Calculated properties

YTiF$_6$ (Immm, #71) by r²SCAN+U → net magnetic moment per formula unit 1.00 μB
Ag$_2$MnF$_6$ (P$\bar{3}$, #147) by r²SCAN+U → total magnetic moment per formula unit 3.00 μB
cesium tungstate (Cs$_2$WO$_4$) (Pnma, #62) by r²SCAN+rVV10 → magnetic moment per formula unit 0.00 μB
C$_4$H$_{12}$Br$_4$FeP (F$\bar{4}$3m, #216) by r²SCAN+D3(BJ) (remark: other calculations of this phase find no net moment) → magnetic moment per formula unit 5.00 μB
V$_2$CoNi$_2$Si$_4$ (P3m1, #156) by HSE06 (remark: another spin order may be lower) → magnetic moment 2.39 μB/formula unit
Li2B11C3 (Cm) by r2SCAN (remark: the magnetic order is undecided) → magnetic moment 0.72 μB/formula unit
Zr$_{23}$S$_{32}$ (P1, #1) by r2SCAN → magnetic moment per formula unit 0.00 μB
La$_2$Ta$_2$O$_7$Cl$_2$ (C2/m, #12) by r2SCAN → total magnetic moment 0.00 μB per formula unit
Ba$_2$RhIrN$_2$ (C2/m, #12) by r²SCAN+rVV10 → magnetic moment 0.00 μB per formula unit
ZnInGaS$_4$ (I$\bar{4}$, #82) by r²SCAN+rVV10 → net magnetic moment per formula unit 0.00 μB
Cu3Se4 (Amm2) by r²SCAN+rVV10 → total spin moment 0.00 μB/formula unit
Zr$_2$PtAl$_3$ (P6$_3$/mmc, #194) by r2SCAN → total magnetic moment 0.00 μB/formula unit
Y$_3$Ni$_7$B$_2$ (Cmmm, #65) by r2SCAN → total spin moment 0.00 μB/formula unit
CrThN2 (Pmmn) by r2SCAN → magnetic moment per formula unit 0.00 μB
GdGaO2 (Pmc21) by r2SCAN (remark: the magnetic order is undecided) → total magnetic moment 2.33 μB per formula unit
NaCu$_2$Sb$_2$ (I4/mmm, #139) by r²SCAN+rVV10 → magnetic moment per formula unit 0.00 μB
Mn4Pd9In3 (I4/mmm) by r2SCAN → net magnetic moment per formula unit 0.47 μB
Mo8N5 (P-4m2) by r2SCAN (remark: the magnetic order is undecided) → magnetic moment per formula unit 0.00 μB
Lu$_{15}$BiZr$_{16}$O$_{56}$ (C2, #5) by r2SCAN → magnetic moment per formula unit 0.00 μB
WC-type ruthenium monoboride by r2SCAN → magnetic moment 0.00 μB/formula unit
VMoSSe3 (P3m1) by rVV10 (remark: another spin order may be lower) → net moment 0.93 μB per formula unit
CsCdSb (Cmcm) by r²SCAN+rVV10 → total spin moment per formula unit 0.00 μB
RbKVF$_6$ (P2$_1$, #4) by PBE+U (remark: another spin order may be lower) → magnetic moment 1.00 μB/formula unit
CsRbTcO$_4$ (P2$_1$/m, #11) by r2SCAN → magnetic moment 0.00 μB/formula unit